Computed values

| Compound | Space group | Functional | Real part of the relative permittivity at 633 nm | Absorptive part ε_2 of the complex permittivity for 633 nm light |
|---|---|---|---|---|
| Ca2Au5Si2 (calcium gold silicide) | P4/mmm | r2SCAN | -6.4 | 17 |